| crystal | space group | method | remark | highest Γ-point phonon frequency [cm-1] |
|---|---|---|---|---|
| TiAl | I41/amd | PET-OMAD-S (machine-learned potential) | without LO-TO splitting | 340 |
| orthorhombic ZnMoTeO6 | P21212 | r²SCAN+D4 | without LO-TO splitting | 980 |
| tetragonal TiHfCP | P4/mmm | r2SCAN meta-GGA | without LO-TO splitting | 518 |
| tetragonal Ti-Ag-Al compound TiAgAl | I4mm | EAM (force field) | doubtful: it relaxed to a cell whose proportions differ from the given one's by over 8%; without LO-TO splitting | 237 |
| Li2Br3O2(ClO2) | P1 | r²SCAN+rVV10 | without LO-TO splitting | 870 |
| tetragonal CuZn2O3 (copper zinc oxide) | I4/mmm | SevenNet-l3i5 (machine-learned potential) | without LO-TO splitting | 396 |
| B2 cobalt aluminide | Pm-3m | DFT (PBE) | without LO-TO splitting | 339 |
| Hg2W2TeSe3 | P3m1 | r²SCAN+rVV10 | without LO-TO splitting | 302 |